First-principles data

## Mg$_3$N$_4$Ti$_2$ (space group P$\bar{3}$m1)
r²SCAN results
net magnetic moment μ: 0.00 μ_B/atom

## B$_2$BeO$_{14}$Si$_3$Sr$_4$ (space group P1)
G0W0 with spin-orbit coupling results
calculated VBM–CBM gap: 7.80 eV

## (111)-oriented S$_4$Sc$_2$Zn surface (space group Fd$\bar{3}$m)
r2SCAN+rVV10 results
E$_{surf}$: 0.97 J/m²

## CaCu$_4$Zn$_4$ (space group I4/m)
vdW-DF-cx results
mean density of states in a window of roughly ±0.2 eV centred on E$_F$: 0.364 states/eV per atom